DFT results

| Formula | Space group | System | Functional | Remark | Result |
|---|---|---|---|---|---|
| wurtzite BeO | P6₃mc | Li–Li complex (Li_Be–Li_Be) | PBE0 | - | association energy (positive means attraction) for Li_Be (q = -1) + Li_Be (q = 0) → (Li_Be–Li_Be) (q = -1) 0.44 eV; association energy (positive means attraction) for Li_Be (q = -1) + Li_Be (q = -1) → (Li_Be–Li_Be) (q = -2) -0.82 eV |
| diamond cubic Si | - | Bi–vacancy pair (Vac_Si–Bi_Si) | HSE06 | the host may rearrange around v_Si(-2) | association energy (positive means attraction) for Bi_Si (q = +1) + Vac_Si (q = -2) → (Bi_Si–Vac_Si) (q = -1) 2.14 eV |
| monoclinic ZrO₂ | P2₁/c | Ga–Ca complex (Ga_Zr–Ca_Zr) | r2SCAN | the host may rearrange around Ca_Zr–Ga_Zr(0); the host may rearrange around Ca_Zr(0); a level of Ca_Zr–Ga_Zr may be missing | association energy (positive means attraction) for Ca_Zr (q = 0) + Ga_Zr (q = 0) → (Ca_Zr–Ga_Zr) (q = 0) 1.00 eV |
| α-quartz SiO₂ | P3₂21 | Mg–Ga complex (Mg_Si–Ga_Si) | HSE06 | - | association energy (positive means attraction) for E_F = E_v + E_g/2 -1.06 eV |